Pt$_{2}$Ca$_{8}$Ge [Cm]; r2SCAN meta-GGA; electrons per atom (filled shells, Pt 5d): 9.5; band centre from the Fermi level (filled shells, Pt 5d): -3.11 eV; electrons per atom (filled shells, Ge 4s): 1.8; band centre from the Fermi level (filled shells, Ge 4s): -7.92 eV; electrons per atom (filled shells, Ge 4p): 4.3; band centre from the Fermi level (filled shells, Ge 4p): -1.60 eV
Pd$_{3}$Sr$_{2}$Ba$_{2}$ [C2/m]; r2SCAN meta-GGA; electrons per atom (filled shells, Ba 5p): 6.0; band centre from the Fermi level (filled shells, Ba 5p): -13.91 eV; electrons per atom (filled shells, Pd 4d): 9.7; band centre from the Fermi level (filled shells, Pd 4d): -2.59 eV
Au$_{6}$BaGe$_{4}$ [P1]; r2SCAN meta-GGA; electrons per atom (filled shells, Ge 4p): 2.9; band centre from the Fermi level (filled shells, Ge 4p): -3.51 eV
Ti3WMn2 [P4/mmm]; r2SCAN meta-GGA; electrons per atom (filled shells, Ti 3d): 2.9; band centre from the Fermi level (filled shells, Ti 3d): -1.58 eV; electrons per atom (filled shells, W 5d): 5.2; band centre from the Fermi level (filled shells, W 5d): -1.80 eV; electrons per atom (filled shells, Mn 3d): 5.7; band centre from the Fermi level (filled shells, Mn 3d): -2.41 eV
OsRhYb$_{2}$O$_{6}$ [C2/m]; r2SCAN meta-GGA; electrons per atom (filled shells, Os 5d): 5.7; band centre from the Fermi level (filled shells, Os 5d): -4.22 eV; electrons per atom (filled shells, O 2p): 4.9; band centre from the Fermi level (filled shells, O 2p): -5.35 eV
CdPt$_{2}$Ce$_{2}$ [P4/mbm]; r2SCAN meta-GGA; electrons per atom (filled shells, Cd 4d): 9.9; band centre from the Fermi level (filled shells, Cd 4d): -8.89 eV
CuZr$_{4}$Mg [P4/mmm]; r2SCAN meta-GGA; electrons per atom (filled shells, Zr 4d): 3.2; band centre from the Fermi level (filled shells, Zr 4d): -1.55 eV; electrons per atom (filled shells, Cu 3d): 9.7; band centre from the Fermi level (filled shells, Cu 3d): -3.56 eV
TiWP$_{3}$O$_{12}$ [R3c]; r2SCAN+U; electrons per atom (filled shells, Ti 3d): 1.9; band centre from the valence band top (filled shells, Ti 3d): -5.46 eV; electrons per atom (filled shells, W 5d): 3.2; band centre from the valence band top (filled shells, W 5d): -5.60 eV; electrons per atom (filled shells, P 3p): 1.0; band centre from the valence band top (filled shells, P 3p): -6.83 eV
PtPd$_{2}$Fe [P4/mmm]; r2SCAN meta-GGA; electrons per atom (filled shells, Fe 3d): 6.3; band centre from the Fermi level (filled shells, Fe 3d): -4.14 eV; electrons per atom (filled shells, Pd 4d): 9.3; band centre from the Fermi level (filled shells, Pd 4d): -3.15 eV; electrons per atom (filled shells, Pt 5d): 9.1; band centre from the Fermi level (filled shells, Pt 5d): -3.32 eV
YSe$_{2}$ [Immm]; r2SCAN+rVV10; electrons per atom (filled shells, Y 4d): 1.8; electrons per atom (filled shells, Se 4p): 4.5; band centre from the valence band top (filled shells, Se 4p): -2.55 eV
Ag$_{2}$PdF [P4/mmm]; r2SCAN meta-GGA; electrons per atom (filled shells, Pd 4d): 9.5; band centre from the Fermi level (filled shells, Pd 4d): -1.88 eV; electrons per atom (filled shells, Ag 4d): 9.9; band centre from the Fermi level (filled shells, Ag 4d): -3.53 eV; electrons per atom (filled shells, F 2p): 5.7; band centre from the Fermi level (filled shells, F 2p): -4.54 eV
Zr3GaP [Cmcm]; r2SCAN meta-GGA; electrons per atom (filled shells, P 3p): 3.6; band centre from the Fermi level (filled shells, P 3p): -3.96 eV
Ni5GeP2 [Immm]; r2SCAN meta-GGA; electrons per atom (filled shells, P 3p): 3.7; band centre from the Fermi level (filled shells, P 3p): -5.36 eV
ZnCuRh$_{2}$ [C2/m]; r2SCAN meta-GGA; electrons per atom (filled shells, Rh 4d): 8.4; band centre from the Fermi level (filled shells, Rh 4d): -2.43 eV; electrons per atom (filled shells, Cu 3d): 9.7; band centre from the Fermi level (filled shells, Cu 3d): -2.71 eV; electrons per atom (filled shells, Zn 3d): 10; band centre from the Fermi level (filled shells, Zn 3d): -7.18 eV
In$_{2}$Cu$_{3}$PdZr$_{2}$ [P$\bar{4}$m2]; r2SCAN meta-GGA; electrons per atom (filled shells, In 5s): 1.2; band centre from the Fermi level (filled shells, In 5s): -6.76 eV; electrons per atom (filled shells, In 5p): 2.7; band centre from the Fermi level (filled shells, In 5p): -3.24 eV
Ga$_{5}$Co$_{2}$Hf$_{4}$ [P2/m]; r2SCAN meta-GGA; electrons per atom (filled shells, Ga 4p): 2.2; band centre from the Fermi level (filled shells, Ga 4p): -3.19 eV
AuPtBaSb$_{2}$ [P2$_{1}$/m]; r2SCAN+rVV10; electrons per atom (filled shells, Ba 5p): 6.0; band centre from the Fermi level (filled shells, Ba 5p): -13.58 eV; electrons per atom (filled shells, Pt 5d): 9.1; band centre from the Fermi level (filled shells, Pt 5d): -3.67 eV; electrons per atom (filled shells, Au 5d): 9.7; band centre from the Fermi level (filled shells, Au 5d): -4.62 eV
Au$_{2}$Pd$_{4}$Nb [P1]; r2SCAN meta-GGA; electrons per atom (filled shells, Nb 4d): 4.0; band centre from the Fermi level (filled shells, Nb 4d): -3.15 eV; electrons per atom (filled shells, Pd 4d): 9.3; band centre from the Fermi level (filled shells, Pd 4d): -2.93 eV; electrons per atom (filled shells, Au 5d): 9.6; band centre from the Fermi level (filled shells, Au 5d): -4.78 eV
CaRb$_{2}$I$_{2}$Br$_{2}$ [I4/mmm]; r2SCAN+rVV10; electrons per atom (filled shells, Rb 4p): 6.0; band centre from the valence band top (filled shells, Rb 4p): -9.68 eV; electrons per atom (filled shells, I 5p): 5.7; band centre from the valence band top (filled shells, I 5p): -0.48 eV; electrons per atom (filled shells, Br 4p): 5.8; band centre from the valence band top (filled shells, Br 4p): -1.95 eV
NbPd6Sb [P4/mmm]; r2SCAN meta-GGA; electrons per atom (filled shells, Sb 5p): 3.3; band centre from the Fermi level (filled shells, Sb 5p): -4.35 eV
AgPO$_{3}$ [P2$_{1}$/c]; r2SCAN meta-GGA; electrons per atom (filled shells, Ag 4d): 9.9; band centre from the valence band top (filled shells, Ag 4d): -1.42 eV; electrons per atom (filled shells, P 3p): 1.1; band centre from the valence band top (filled shells, P 3p): -6.82 eV; electrons per atom (filled shells, O 2p): 4.9; band centre from the valence band top (filled shells, O 2p): -4.29 eV
InMnBa$_{2}$Se$_{5}$ [Cmc2$_{1}$]; r2SCAN+rVV10; electrons per atom (filled shells, In 5p): 1.6; electrons per atom (filled shells, Se 4p): 5.0; band centre from the Fermi level (filled shells, Se 4p): -1.89 eV
Pd$_{2}$LaSi$_{2}$ [I4/mmm]; r2SCAN meta-GGA; electrons per atom (filled shells, Si 3p): 2.9; band centre from the Fermi level (filled shells, Si 3p): -3.25 eV
RhNiBaSb$_{2}$ [I$\bar{4}$m2]; r2SCAN meta-GGA; electrons per atom (filled shells, Sb 5s): 1.7; band centre from the Fermi level (filled shells, Sb 5s): -9.92 eV; electrons per atom (filled shells, Sb 5p): 3.8; band centre from the Fermi level (filled shells, Sb 5p): -3.43 eV
AgMgS$_{2}$O$_{8}$ [P$\bar{1}$]; r2SCAN meta-GGA; electrons per atom (filled shells, Ag 4d): 9.5; band centre from the valence band top (filled shells, Ag 4d): -2.92 eV; electrons per atom (filled shells, S 3p): 1.2; band centre from the valence band top (filled shells, S 3p): -6.71 eV; electrons per atom (filled shells, O 2p): 4.9; band centre from the valence band top (filled shells, O 2p): -3.49 eV
In$_{5}$NiZr [P4/mmm]; r2SCAN meta-GGA; electrons per atom (filled shells, Zr 4d): 3.3; band centre from the Fermi level (filled shells, Zr 4d): -2.36 eV; electrons per atom (filled shells, Ni 3d): 8.9; band centre from the Fermi level (filled shells, Ni 3d): -2.23 eV; electrons per atom (filled shells, In 5s): 1.1; band centre from the Fermi level (filled shells, In 5s): -6.29 eV
In$_{4}$P$_{6}$S$_{18}$ [P2$_{1}$/c]; r2SCAN+rVV10; electrons per atom (filled shells, In 5s): 1.0; band centre from the valence band top (filled shells, In 5s): -6.14 eV; electrons per atom (filled shells, In 5p): 1.6; electrons per atom (filled shells, P 3p): 2.9; electrons per atom (filled shells, S 3p): 4.5; band centre from the valence band top (filled shells, S 3p): -2.55 eV
Zr$_{5}$Te [C2/m]; r2SCAN meta-GGA; electrons per atom (filled shells, Zr 4d): 3.2; band centre from the Fermi level (filled shells, Zr 4d): -1.27 eV; electrons per atom (filled shells, Te 5s): 1.6; band centre from the Fermi level (filled shells, Te 5s): -12.91 eV; electrons per atom (filled shells, Te 5p): 4.3; band centre from the Fermi level (filled shells, Te 5p): -4.84 eV
MoTiCa$_{2}$O$_{6}$ [P2$_{1}$/c]; r2SCAN+U; electrons per atom (filled shells, Ti 3d): 1.9; band centre from the valence band top (filled shells, Ti 3d): -4.54 eV; electrons per atom (filled shells, Mo 4d): 3.8; band centre from the valence band top (filled shells, Mo 4d): -4.01 eV; electrons per atom (filled shells, O 2p): 5.1; band centre from the valence band top (filled shells, O 2p): -3.68 eV
RuScBiO$_{6}$ [P$\bar{3}$1c]; r2SCAN meta-GGA; electrons per atom (filled shells, Ru 4d): 5.5; band centre from the Fermi level (filled shells, Ru 4d): -4.54 eV; electrons per atom (filled shells, O 2p): 4.9; band centre from the Fermi level (filled shells, O 2p): -3.20 eV
Al$_{4}$Mo$_{3}$Ge$_{2}$ [C2]; r2SCAN meta-GGA; electrons per atom (filled shells, Mo 4d): 5.5; band centre from the Fermi level (filled shells, Mo 4d): -2.11 eV; electrons per atom (filled shells, Al 3p): 2.0; band centre from the Fermi level (filled shells, Al 3p): -3.63 eV; electrons per atom (filled shells, Ge 4s): 1.2; band centre from the Fermi level (filled shells, Ge 4s): -8.83 eV
Sr2PdCu [P21/m]; r2SCAN meta-GGA; electrons per atom (filled shells, Pd 4d): 9.7; band centre from the Fermi level (filled shells, Pd 4d): -2.83 eV; electrons per atom (filled shells, Cu 3d): 9.9; band centre from the Fermi level (filled shells, Cu 3d): -2.74 eV